First-principles data

PET-MAD-S 1.6 (machine-learned potential) run on TaNb4N5 (tantalum niobium nitride) (Cm, no. 8) finished: conventional cell volume = 218.2 Å³, number of formula units Z = 2
PET-OMat-S (machine-learned potential) run on Ti3Fe6Sn2C (titanium iron tin carbide) (P-3m1, no. 164) finished: unit cell volume (Z = 1) = 152.0 Å³
PBEsol run on LaSb2O4Cl (P4/mmm, no. 123) finished: unit cell volume = 129.6 Å³, number of formula units Z = 1
r2SCAN+U run on NiO2 (nickel oxide) (Pnnm, no. 58) finished: cell volume = 55.14 Å³, number of formula units Z = 2
PET-OMat-S (machine-learned potential) run on Nb3WO8 (niobium tungsten oxide) (C2/m, no. 12) finished: unit-cell volume = 296.8 Å³, number of formula units Z = 2
r2SCAN run on NaAlP2S6 (Fdd2) finished: unit cell volume = 1886 Å³, number of atoms in the cell = 80
r2SCAN run on Li2HgZnF8 (C2/m) finished: unit-cell volume (24 atoms) = 280.3 Å³
PBEsol run on VNbO4 (vanadium niobium oxide) (P-42_1m, no. 113) finished: conventional cell volume = 129.0 Å³, number of formula units Z = 2
PBE+D3(BJ) run on Sn2S3Te (P2_1/m, no. 11) finished: unit cell volume = 300.3 Å³, number of formula units Z = 2
r2SCAN run on YGa2 intermetallic (P4_2/mmc, no. 131) finished: unit-cell volume = 250.2 Å³, number of atoms in the cell = 12, volume per atom = 20.85 Å³
PET-OMat-S (machine-learned potential) run on Ba2OS (R-3m, no. 166) finished: cell volume V (hexagonal axes) = 328.3 Å³, number of formula units Z = 3
r2SCAN+rVV10 run on (Te4)(S2O6) (P-1) finished: unit cell volume (12 atoms) = 236.9 Å³
HSE06 run on CaPdF4 (calcium palladium fluoride) (I4/mcm, no. 140) finished: volume of the unit cell (24 atoms) = 327.6 Å³
r2SCAN+rVV10 run on Tl3CeY2S6 (thallium cerium yttrium sulfide) (C2/m, no. 12) finished: volume of the conventional unit cell (Z = 2) = 637.2 Å³
r2SCAN+rVV10 run on VTeSe4 (C2/m, no. 12) finished: unit-cell volume = 291.8 Å³, number of formula units Z = 2, volume per atom = 24.32 Å³
PBEsol run on NaLaCd4P4 (sodium lanthanum cadmium phosphide) (P2/m, no. 10) finished: unit cell volume (10 atoms) = 222.6 Å³
r2SCAN+rVV10 run on C13H14N2O4S2 (P2_1, no. 4) finished: cell volume V (Z = 2) = 671.3 Å³
PET-MAD-S 1.6 (machine-learned potential) run on r-TiAl2 finished: unit cell volume = 377.0 Å³, number of formula units Z = 8
HSE06 run on ZrPdSb (zirconium palladium antimonide) (Pnma, no. 62) finished: volume of the unit cell = 233.9 Å³, number of formula units Z = 4
r2SCAN run on Y2S2Se (Immm) finished: cell volume = 276.7 Å³, number of formula units Z = 2
r2SCAN run on KTlI2 (potassium thallium iodide) (Cmm2, no. 35) finished: volume of the conventional unit cell (Z = 10) = 2109 Å³
LAK run on Cd2Be2SSe3 (P3m1, no. 156) finished: conventional cell volume = 183.1 Å³, number of formula units Z = 1
r2SCAN run on Fe2Pd3Pt3 (Fmmm) (remark: not the ground state) finished: cell volume = 465.1 Å³, number of formula units Z = 4
LDA run on 2H-NbTe2 (P63/mmc) finished: volume of the unit cell = 146.2 Å³, number of atoms in the cell = 6